DFT results

compound	symmetry	method	adsorption energy of H by RPBE [eV]
NbW	Cmmm	RPBE	-0.85